Simulation summary

Formula  Symmetry  Functional  Remark  Result
InVS2Se2  P-6m2  PBE+D3(BJ)  -  conventional cell volume (Z = 1) 120.2 Å³; volume per atom 20.04 Å³
Sn2O  P-3m1  DFT (PBE)  -  conventional cell volume (3 atoms) 61.97 Å³
Sr4GeN4  P2_1/c  r2SCAN meta-GGA  -  conventional cell volume (Z = 4) 658.4 Å³; volume per atom 18.29 Å³
Mg2I3  P-31m  r²SCAN+rVV10  -  conventional cell volume (Z = 2) 369.0 Å³; volume per atom 36.90 Å³
MgF2 (magnesium difluoride)  Cmce  PET-MAD-S 1.6+D3(BJ) (machine-learned potential)  -  conventional cell volume 140.3 Å³; number of atoms in the cell 12; volume per atom 11.69 Å³
BeZnSi2Sb4  I-4  DFT (PBEsol)  -  conventional cell volume (Z = 2) 408.9 Å³; volume per atom 25.56 Å³
Y15Au16Sb  Fm-3m  r2SCAN meta-GGA  -  conventional cell volume (Z = 4) 2948 Å³
CrB-type zirconium monosilicide  -  MACE-MPA-0 (machine-learned potential)  -  conventional cell volume (Z = 4) 140.6 Å³; volume per atom 17.58 Å³
MnFeGa2  Fm-3m  r2SCAN meta-GGA  -  conventional cell volume (16 atoms) 216.8 Å³
CaAu2In2  I4/mmm  PET-OMat-S (machine-learned potential)  -  conventional cell volume 243.6 Å³; number of formula units Z 2; volume per atom 24.36 Å³
CrFe2Co  I4/mmm  DFT (PBEsol)  doubtful  conventional cell volume 83.02 Å³; number of atoms in the cell 8
In8As7Sb  P-4m2  r2SCAN meta-GGA  -  conventional cell volume (16 atoms) 469.1 Å³; volume per atom 29.32 Å³
ZrPdAg  P4/nmm  HSE06 hybrid DFT  -  conventional cell volume (Z = 2) 110.1 Å³
3R-zirconium(II) chloride  -  optB88-vdW  -  conventional cell volume (hexagonal axes, Z = 3) 194.6 Å³
Sr2CoMnO5  Ima2  PBE+U  -  conventional cell volume 495.4 Å³; number of formula units Z 4
ScHfPd2  Fm-3m  r2SCAN meta-GGA  -  conventional cell volume (Z = 4) 288.3 Å³